DFT results

With HSE06, we obtain for HfTiMoAg (P4mm) a volume of the unit cell of 71.28 Å³ and a number of atoms in the cell of 4.
With PBEsol, we obtain for HfRuN2 (P4/mmm) a unit cell volume of 42.19 Å³ and a number of formula units Z of 1.